First-principles data

## La₂TiVS₆ (space group P2₁/c)
HSE06 hybrid DFT results
theoretical bandgap energy: 1.19 eV

## ordered Cd₀.₆Zn₀.₄Se₀.₆Te₀.₄ (space group Cm), -1.5% uniaxial strain along [100]
vdW-DF-cx results
theoretical bandgap energy: 0.53 eV